[r2SCAN] YPdAl11 (#12): EFG V_zz (Y) = 1.82 ×10²¹ V/m², quadrupole asymmetry parameter for yttrium = 0.93
[r2SCAN] AcBi2O4At (#123): EFG V_zz (Bi) = -14.4 ×10²¹ V/m², quadrupole asymmetry parameter for bismuth = 0.00, Bi quadrupolar coupling constant C_Q (absolute value) = 147 MHz, highest ν_NQR(Bi) = 24.5 MHz, EFG V_zz (Ac) = -34.5 ×10²¹ V/m², quadrupole asymmetry parameter for actinium = 0.00
[r2SCAN] Hf5AlPb2 (#140): EFG V_zz (Al) = 1.40 ×10²¹ V/m², quadrupole asymmetry parameter for aluminum = 0.00, Al quadrupolar coupling constant C_Q (absolute value) = 4.96 MHz, highest ν_NQR(Al) = 1.49 MHz, EFG V_zz (Pb) = 29.4 ×10²¹ V/m², quadrupole asymmetry parameter for lead = 0.89
[r2SCAN] SrCoRuP2 (#119): EFG V_zz (Sr) = -3.48 ×10²¹ V/m², quadrupole asymmetry parameter for strontium = 0.00, Sr quadrupolar coupling constant C_Q (absolute value) = 25.7 MHz, highest ν_NQR(Sr) = 4.28 MHz, EFG V_zz (Co) = -1.46 ×10²¹ V/m², quadrupole asymmetry parameter for cobalt = 0.00
[r²SCAN+rVV10] YCu2Sb2O4Se2 (#139): EFG V_zz (Sb) = -18.0 ×10²¹ V/m², quadrupole asymmetry parameter for antimony = 0.00, Sb quadrupolar coupling constant C_Q (absolute value) = 236 MHz, highest ν_NQR(Sb) = 70.8 MHz, EFG V_zz (O) = 7.73 ×10²¹ V/m², quadrupole asymmetry parameter for oxygen = 0.90
[r2SCAN] AgAl(SO4)2 (#12): EFG V_zz (Ag) = -5.91 ×10²¹ V/m², quadrupole asymmetry parameter for silver = 0.67, EFG V_zz (Al) = 0.65 ×10²¹ V/m², quadrupole asymmetry parameter for aluminum = 0.99, Al quadrupolar coupling constant C_Q (absolute value) = 2.29 MHz, highest ν_NQR(Al) = 0.608 MHz
[r2SCAN] La6FeAg2 (#14): EFG V_zz (Fe) = 1.90 ×10²¹ V/m², quadrupole asymmetry parameter for iron = 0.25, EFG V_zz (Ag) = -2.48 ×10²¹ V/m², quadrupole asymmetry parameter for silver = 0.84
[r2SCAN] Ca2MgRh5Si2 (#127): EFG V_zz (Ca) = 3.34 ×10²¹ V/m², quadrupole asymmetry parameter for calcium = 0.55, Ca quadrupolar coupling constant C_Q (absolute value) = 3.29 MHz, highest ν_NQR(Ca) = 0.683 MHz, EFG V_zz (Mg) = 0.06 ×10²¹ V/m², quadrupole asymmetry parameter for magnesium = 0.00